r²SCAN+rVV10 gives S4TaTc (space group Pm, monoclinic) a formation energy per atom of -1.05 eV atom⁻¹.
HSE gives Mg12S23 (space group P3) a formation energy per atom of -1.04 eV atom⁻¹.
r²SCAN gives C3Ti2Zr2 (space group C2/m, monoclinic) a formation energy per atom of -0.93 eV atom⁻¹.
optPBE-vdW predicts that Cd4SeTe4Zn (space group I-4m2, tetragonal) (remark: doubtful: it includes the strain energy of another functional's geometry) has a formation energy per atom of -0.46 eV atom⁻¹.
HSE gives Cd2HgMgS4 (space group I-42m, tetragonal) a formation energy per atom of -0.81 eV atom⁻¹.
r²SCAN+rVV10 predicts that BiCaCsI6 (space group P312, trigonal) has a formation energy per atom of -1.22 eV atom⁻¹.
HSE predicts that AlCu2Ru (space group Pmmm, orthorhombic) (remark: doubtful: it includes the strain energy of another functional's geometry) has a formation energy per atom of -0.28 eV atom⁻¹.
HSE predicts that h-O3W (space group P6/mmm, hexagonal) has a formation energy per atom of -2.07 eV atom⁻¹. Experiment gives O3W (P21/c) a formation enthalpy of -843.4 kJ/mol, or -2.185 eV/atom.
r²SCAN+rVV10 gives BrCl2I (space group P-1, triclinic) a formation energy per atom of -0.25 eV atom⁻¹.
r²SCAN gives HfPS (space group Immm, orthorhombic) a formation energy per atom of -1.43 eV atom⁻¹.
r²SCAN gives Ag2WTe4O12 (space group C2/c) a formation energy per atom of -1.20 eV atom⁻¹.
GGA-PBEsol gives Ru3ZnSi2 (space group P4/mmm) a formation energy per atom of -0.51 eV atom⁻¹.